Computed values

r2SCAN run on lithium tetrafluoroberyllate (Li₂BeF₄) in Fd3̄m finished: unit cell volume = 460.3 Å³, number of atoms in the cell = 56
PBEsol run on WSrBa₂O₆ in I4/m finished: unit cell volume = 311.0 Å³, number of formula units Z = 2
PET-OMAD-S (machine-learned potential) run on Cr₅B₃ in I4/mcm finished: unit cell volume = 285.8 Å³, number of atoms in the cell = 32
r2SCAN run on Bi₂Sn₂Nb₃Rb in R3̄m finished: unit cell volume (hexagonal axes, Z = 6) = 1337 Å³
PBE run on LiNaBr₂ in P4/mmm finished: unit cell volume = 97.94 Å³, number of formula units Z = 1
r2SCAN run on Co₇Y₃B₂ in R3̄m finished: unit cell volume (hexagonal axes, 36 atoms) = 475.9 Å³
r2SCAN run on Fe₅SiB₂ in I4/mcm finished: unit cell volume (32 atoms) = 314.9 Å³, volume per atom = 9.840 Å³
PBE run on BeIr₂B₂ in I4/mmm finished: unit cell volume = 100.7 Å³, number of formula units Z = 2, volume per atom = 10.07 Å³
r2SCAN+D3(BJ) run on 2H-tantalum(IV) sulfide finished: unit cell volume = 115.5 Å³, number of atoms in the cell = 6
r2SCANh run on K₂Rb₂Ge₉ in I4mm finished: unit cell volume (Z = 2) = 832.0 Å³
r2SCAN+rVV10 run on GaNi₄Ca₄ in C2/m finished: unit cell volume (Z = 2) = 358.7 Å³
HSE06 run on MgKSbCl₆ in P312 finished: unit cell volume = 273.7 Å³, number of formula units Z = 1